| Compound | Space group | Theory | Result |
|---|---|---|---|
| CsAuBr2 | No. 166 | r²SCAN+rVV10 | field gradient Vzz (Cs) 7.64 ×10²¹ V/m²; field gradient's asymmetry (Cs) 0.00; quadrupole coupling size (Cs) 0.633 MHz; highest NQR line (Cs) 0.136 MHz; field gradient Vzz (Br) 36.2 ×10²¹ V/m²; field gradient's asymmetry (Br) 0.00 |
| BaPd2Au | No. 166 | r2SCAN | field gradient Vzz (Pd) -11.4 ×10²¹ V/m²; field gradient's asymmetry (Pd) 0.53; quadrupole coupling size (Pd) 183 MHz; highest NQR line (Pd) 52.2 MHz |
| Ag3(CO3)2 | No. 2 | r²SCAN+rVV10 | field gradient Vzz (C) 2.65 ×10²¹ V/m²; field gradient's asymmetry (C) 0.36 |
| BaMgSn6 | No. 123 | r2SCAN | field gradient Vzz (Ba) -7.54 ×10²¹ V/m²; field gradient's asymmetry (Ba) 0.00; quadrupole coupling size (Ba) 43.0 MHz; highest NQR line (Ba) 21.5 MHz; field gradient Vzz (Mg) -0.08 ×10²¹ V/m²; field gradient's asymmetry (Mg) 0.00 |
| ScZnGe2 | No. 139 | r2SCAN | field gradient Vzz (Sc) 1.30 ×10²¹ V/m²; field gradient's asymmetry (Sc) 0.00; quadrupole coupling size (Sc) 6.90 MHz; highest NQR line (Sc) 1.48 MHz; field gradient Vzz (Zn) -0.11 ×10²¹ V/m²; field gradient's asymmetry (Zn) 0.00 |
| MgTi2Pt2 | No. 127 | r2SCAN | field gradient Vzz (Mg) 1.36 ×10²¹ V/m²; field gradient's asymmetry (Mg) 0.00; quadrupole coupling size (Mg) 6.53 MHz; highest NQR line (Mg) 1.96 MHz; field gradient Vzz (Ti) -3.41 ×10²¹ V/m²; field gradient's asymmetry (Ti) 0.97 |
| Ru6Ga5Al | No. 65 | r2SCAN | field gradient Vzz (Al) 0.04 ×10²¹ V/m²; field gradient's asymmetry (Al) 0.02; quadrupole coupling size (Al) 0.146 MHz; highest NQR line (Al) 0.044 MHz |
| Hf3Ru4Sn | No. 47 | r2SCAN | field gradient Vzz (Sn) 9.24 ×10²¹ V/m²; field gradient's asymmetry (Sn) 0.39 |
| K2NbI2Br4 | No. 12 | r²SCAN+rVV10 | field gradient Vzz (K) -0.47 ×10²¹ V/m²; field gradient's asymmetry (K) 0.36; quadrupole coupling size (K) 0.689 MHz; highest NQR line (K) 0.352 MHz; field gradient Vzz (Nb) 10.2 ×10²¹ V/m²; field gradient's asymmetry (Nb) 0.19 |
| Sm2SnS5 | No. 55 | r2SCAN | field gradient Vzz (Sn) 2.94 ×10²¹ V/m²; field gradient's asymmetry (Sn) 0.69 |
| Bi2TeSeCl2 | P3m1 | r²SCAN+rVV10 | field gradient Vzz (Te) -2.03 ×10²¹ V/m²; field gradient's asymmetry (Te) 0.00; field gradient Vzz (Se) -7.31 ×10²¹ V/m²; field gradient's asymmetry (Se) 0.00 |
| Ag2Au5Ge2 | No. 2 | r2SCAN | field gradient Vzz (Ag) -3.82 ×10²¹ V/m²; field gradient's asymmetry (Ag) 0.27; field gradient Vzz (Ge) -3.97 ×10²¹ V/m²; field gradient's asymmetry (Ge) 0.75; quadrupole coupling size (Ge) 18.8 MHz; highest NQR line (Ge) 2.99 MHz |
| La6Sb5As | No. 12 | r²SCAN+rVV10 | field gradient Vzz (As) 0.12 ×10²¹ V/m²; field gradient's asymmetry (As) 0.39; quadrupole coupling size (As) 0.886 MHz; highest NQR line (As) 0.454 MHz |
| MnZrTe4 | No. 10 | r²SCAN+rVV10 | field gradient Vzz (Mn) 1.83 ×10²¹ V/m²; field gradient's asymmetry (Mn) 0.19; quadrupole coupling size (Mn) 14.6 MHz; highest NQR line (Mn) 4.35 MHz; field gradient Vzz (Zr) -3.06 ×10²¹ V/m²; field gradient's asymmetry (Zr) 0.91 |
| BaCuAl | Pnma | r2SCAN | field gradient Vzz (Ba) -4.94 ×10²¹ V/m²; field gradient's asymmetry (Ba) 0.17; quadrupole coupling size (Ba) 28.2 MHz; highest NQR line (Ba) 14.2 MHz; field gradient Vzz (Cu) -3.59 ×10²¹ V/m²; field gradient's asymmetry (Cu) 0.98 |
| Li2Ag2ZnF6 | C2/m | r2SCAN | field gradient Vzz (Li) 0.022 ×10²¹ V/m²; field gradient's asymmetry (Li) 0.48; quadrupole coupling size (Li) 0.021 MHz; highest NQR line (Li) 0.011 MHz; field gradient Vzz (Ag) -6.16 ×10²¹ V/m²; field gradient's asymmetry (Ag) 0.29 |